DFT results

We ran r2SCAN meta-GGA on Nb4Ru5In [#123] and found that its average volume of niobium atoms by Bader partitioning is 13.1 Å3, its average volume of ruthenium atoms by Bader partitioning is 18.3 Å3 and its average volume of indium atoms by Bader partitioning is 15.9 Å3.